* Ba2FeScO6 (space group P63mc): r2SCAN+U with independent particles and r2SCAN+U's gap, at long wavelengths zero-frequency birefringence at the independent-particle level 0.120, static refractive index in the independent-particle approximation 2.56
* Ga<sub>5</sub>As<sub>5</sub>H<sub>5</sub>I<sub>2</sub>BrCl<sub>2</sub> (space group Pmn2<sub>1</sub>): r2SCAN with independent particles and HSE06's gap, at long wavelengths zero-frequency birefringence at the independent-particle level 0.182, static refractive index in the independent-particle approximation 2.31